Simulation summary

With DFT (r2SCAN), we obtain for lithium osmate in R32 a density of 7.69 g cm⁻³, a signed distance to the hull of all other phases (positive above) of 46 meV/atom and an atomization energy per atom of 5.12 eV per atom.
With DFT (r2SCAN), we obtain for rhombohedral perovskite potassium metaniobate a density of 4.60 g cm⁻³ and a signed distance to the hull of all other phases (positive above) of -150 meV/atom. Experimentally, KNbO3 (Amm2) has a density of 4.59 g/cm³ (298 K).
Calculations on NbRe2B6 in Cmcm with DFT (r2SCAN) yield a density of 10.33 g cm⁻³, a signed distance to the hull of all other phases (positive above) of 143 meV/atom, an atomization energy per atom of 6.93 eV per atom and a total density of states (TDOS) at EF of 0.24 per eV per atom.
Calculations on Na2Ni2O4I in P-1 with DFT (r2SCAN) yield a density of 4.42 g cm⁻³, a signed distance to the hull of all other phases (positive above) of 45 meV/atom, an atomization energy per atom of 3.94 eV per atom and a total density of states (TDOS) at EF of 0.12 per eV per atom.
With DFT (PBEsol), we obtain for diamond (carbon) a density of 3.546 g cm⁻³, a mean NN distance of 1.540 Å, a lattice parameter a of 3.557 Å and an average distance from the C site to its 4 nearest neighbors of 1.540 Å. Measurements on it find a density of 3.51 g/cm³ (diamond, type IIa) and a = 3.567 Å (diamond, 298 K, recovered after high-pressure laser heating, powder XRD).
With DFT (r2SCAN), we obtain for Ra3Er4O9 in R3 a density of 9.11 g cm⁻³ and a signed distance to the hull of all other phases (positive above) of -40 meV/atom.
Calculations on Ni3AgN in Pm-3m with DFT (r2SCAN) yield a density of 9.07 g cm⁻³, a signed distance to the hull of all other phases (positive above) of 9 meV/atom, an atomization energy per atom of 4.32 eV per atom and a total density of states (TDOS) at EF of 0.64 per eV per atom.
Calculations on Rb3NbSe4 in P-421c with DFT (PBE) yield a density of 3.63 g cm⁻³, a signed distance to the hull of all other phases (positive above) of -164 meV/atom and an atomization energy per atom of 3.60 eV per atom.
Calculations on YbHfO3 in Pnma with DFT (r2SCAN) yield a density of 10.45 g cm⁻³ and an atomization energy per atom of 7.00 eV per atom.
With DFT (r2SCAN), we obtain for SrMgZnN2 in P3m1 a density of 4.93 g cm⁻³, a signed distance to the hull of all other phases (positive above) of 18 meV/atom and an atomization energy per atom of 3.59 eV per atom.
With DFT (r2SCAN), we obtain for Li2MgS2 in P4_2/mcm a density of 1.67 g cm⁻³, a signed distance to the hull of all other phases (positive above) of 119 meV/atom and an atomization energy per atom of 3.61 eV per atom.
With DFT (PBEsol), we obtain for ZrCuAl2 in R-3m a density of 5.49 g cm⁻³ and a total density of states (TDOS) at EF of 0.27 per eV per atom.
With DFT (r2SCAN), we obtain for barium trisulfide in P-42_1m a density of 3.85 g cm⁻³, a signed distance to the hull of all other phases (positive above) of -28 meV/atom and an atomization energy per atom of 4.01 eV per atom. Experiment gives BaS3 (P-421m) a density of 3.94 g/cm³ (single crystal, X-ray density, X-ray diffraction).
Calculations on BaRh2B2 in I4/mmm with DFT (r2SCAN) yield a density of 6.93 g cm⁻³, a signed distance to the hull of all other phases (positive above) of -62 meV/atom, an atomization energy per atom of 5.64 eV per atom and a total density of states (TDOS) at EF of 0.22 per eV per atom.
With DFT (r2SCAN), we obtain for Co(OH)F in Pmn21 a density of 4.40 g cm⁻³, a signed distance to the hull of all other phases (positive above) of 1 meV/atom and an atomization energy per atom of 4.23 eV per atom.
Calculations on Ga2AlN3 in P-3m1 with DFT (PBEsol) yield a density of 6.378 g cm⁻³, a mean NN distance of 2.073 Å, a lattice parameter a of 2.946 Å, a cell parameter along the c axis of 7.220 Å and an average distance from the Ga site to its 6 nearest neighbors of 2.101 Å.
Calculations on SrHgTi2O6 in Immm with DFT (PBE) yield a density of 6.68 g cm⁻³, a signed distance to the hull of all other phases (positive above) of 76 meV/atom and an atomization energy per atom of 5.60 eV per atom.
With DFT (r2SCAN), we obtain for caesium manganese fluoride in R-3m a density of 4.69 g cm⁻³, a signed distance to the hull of all other phases (positive above) of 10 meV/atom and an atomization energy per atom of 4.28 eV per atom.
With DFT (r2SCAN), we obtain for Nb2CN in I-42m a density of 8.00 g cm⁻³, a signed distance to the hull of all other phases (positive above) of 105 meV/atom, an atomization energy per atom of 7.20 eV per atom and a total density of states (TDOS) at EF of 0.46 per eV per atom.
With DFT (PBE), we obtain for ReCoP in Pnma a density of 12.82 g cm⁻³, a signed distance to the hull of all other phases (positive above) of 92 meV/atom, an atomization energy per atom of 5.79 eV per atom and a total density of states (TDOS) at EF of 0.96 per eV per atom.
Calculations on scandium oxide bromide in Pmmn with rev-vdW-DF2 yield a density of 3.84 g cm⁻³.
Calculations on Sc2ZnCd in Fm-3m with DFT (PBEsol) yield a density of 5.649 g cm⁻³, a mean NN distance of 2.946 Å, a lattice parameter a of 6.803 Å, a mean Zn–neighbor distance (8 nearest neighbors) of 2.946 Å and a mean Cd–neighbor distance (8 nearest neighbors) of 2.946 Å.
Calculations on TlFe(PO4)2 in C2/m with r2SCAN+U yield a density of 5.19 g cm⁻³ and a signed distance to the hull of all other phases (positive above) of -9 meV/atom.
Calculations on BaPd2Pb2 in I4/mmm with DFT (r2SCAN) yield a density of 9.34 g cm⁻³, an atomization energy per atom of 3.74 eV per atom and a total density of states (TDOS) at EF of 0.65 per eV per atom.